First-principles data

According to r²SCAN, Ca₂CdPBi (Cmc2₁) has a volume per atom of 27 Å³/atom.

At the PET-OMAD-S (machine-learned potential) level, intermetallic Pt₂MgGa (P4/mmm) shows a volume per atom of 15 Å³/atom.

At the strained cells' stresses (r2SCAN) level, ordered AlAs₀.₅P₀.₅ (R3m) shows a longitudinal elastic constant c_l (input to AMSET) of 147 GPa.

At the rVV10 level, zirconium trisulfide (P2₁/m) (+3% strain along the [010] axis, no transverse cell relaxation) shows a lowest optical phonon frequency at Γ (imaginary shown as negative) of 73.02 cm^-1.

At the r²SCAN level, a LuAP(101̄0) slab (P6₃/mmc) shows a surface IP of 5.5 eV.

At the r2SCAN+rVV10 level, Ca₆Bi₂AsP (P2₁/c) shows a volume per atom of 32 Å³/atom.

According to r²SCAN, CuReO3F2 (P21/m) has a computed smallest direct gap including spin–orbit coupling (SOC) of 0.49 eV.

According to r²SCAN, Li14Cu2S9 (P-3) has a ΔE_f of -1.3 eV per atom.

According to r²SCAN, manganese nickel rhodium phosphide (Mn₃Ni₂RhP₃) (Amm2) has a crystal density of 7.09 g/cm^3, an energy relative to the most stable decomposition products of 14 meV atom⁻¹, an E_coh of 4.51 eV per atom and an electronic density of states at the Fermi level N(E_F) of 0.34 per eV per atom.

According to r2SCAN+U, W₂O₂(PO₄)(P₂O₇) (P1̄) has a K/G of 1.64, a longitudinal sound velocity of 4.45 km s⁻¹, a transverse sound velocity of 2.58 km s⁻¹, a mean sound speed of 2.86 km s⁻¹, a θ_Debye of 349 K and a theoretical minimum κ_L of 0.90 W/m·K.

According to HSE06, Ca3SiO5 (I4/mcm) has a computed band gap E_g of 5.7 eV.

According to HSE06, rubidium cerium indium selenide (Rb₃Ce₂InSe₆) (C2/m) has a computed band gap E_g of 2.3 eV.

According to OFR2, SrCd6As2 (P4/mmm) (at 3 GPa) has a volume per atom of 22 Å³/atom.

According to r²SCAN, CsV₂SbO₈ (P3̄) has a valence-band separation E_v1 − E_v2 of 0.00 eV.

According to r2SCAN+rVV10, magnesium platinum telluride (MgPtTe₂) (Immm) has an average atomic basin volume of magnesium from Bader analysis of 6.6 Å^3, an average atomic basin volume of platinum from Bader analysis of 27.9 Å^3 and an average atomic basin volume of tellurium from Bader analysis of 36.5 Å^3.

At the r²SCAN level, intermetallic MnAl₅ (P6₃22) shows an avg. spin mag. moment per Mn (own + induced) of 2.32 μB.

At the HSE06 level, Ba3LaLu2ScO9 (I4mm) shows a computed band gap E_g of 3.9 eV.

According to HSE06, Sb2Se3 (R-3c) has a computed band gap E_g of 1.2 eV. In experiments on Sb2Se3 (phase not stated), the band gap is 1.2 eV (direct, approximate).

According to r²SCAN, intermetallic ScTa₂Co₉ (R3̄m) has a Sc 3d PDOS per atom integrated over occupied states of 1.9, a scandium 3d band centre (filled states only, Fermi level at zero) of -2.49 eV, a Ta 5d PDOS per atom integrated over occupied states of 4.2, a tantalum 5d band centre (filled states only, Fermi level at zero) of -2.58 eV, a Co 3d PDOS per atom integrated over occupied states of 7.8 and a cobalt 3d band centre (filled states only, Fermi level at zero) of -2.84 eV.

According to r²SCAN, the (10-10) surface of VRu3 (P63/mmc) (14.0 Å film) has an average DOS within approximately ±0.2 eV of the Fermi level of 1.223 states/eV per atom.

At the r2SCAN+U level, cobalt hafnium oxide (CoHf₂O₅) (P2₁/m) shows a maximum local magnetic moment of 2.53 μB, a saturation magnetisation μ_0M_s of 0.00 T and an energy by which FM order is favored over the best competing order of -29 meV per magnetic atom.

At the r2SCAN+rVV10 level, I41/amd Sn(100) on Pmc21 AlInN2(100) [wurtzite (11-20)] shows a shortest distance across the interface of 2.19 Å and an interfacial dipole shift of 0.61 eV.

According to GFN1-xTB (tight binding), B₃N₂As (P3m1) (at 4 GPa) has a volume per atom of 8 Å³/atom.

According to r2SCAN shifted to the HSE06 gap, K2Ca2OsO6 (C2/m) has a computed absorption threshold measured from the band-gap energy of 0.03 eV, a direct absorption edge (α = 10 μm⁻¹) of 1.57 eV, a direct optical absorption coefficient α at λ = 589 nm of 0.019 per μm and an ideal PCE at 0.5 μm absorber thickness (direct transitions only) of 14.9 %.